HfPt6Ag in #123, neutral silver antisite on the hafnium site, 32-site supercell, all Δμ = 0 relative to the elemental phases by PBEsol -> defect formation energy 4.85 eV
LaCu2GaSn in #129, neutral copper antisite on the lanthanum site, 30-site supercell, all Δμ = 0 relative to the elemental phases by HSE06 (remark: doubtful: it includes the strain energy of another functional's geometry) -> defect formation energy 4.14 eV